Calculated properties

When B4LuY3 [Cm] (-1.6% biaxial strain parallel to (001)) is calculated with DFT (r2SCAN), the largest Y–ligand distance in the first coordination shell is 2.701 Å and the strain along the (001) plane normal is 0.904 %.